DFT results

Calculations on Zn$_{2}$Mg$_{4}$S$_{4}$TeSe (space group #8) with PET-OMat-S (machine-learned potential) yield a cell volume V (Z = 2) of 582.4 Å³.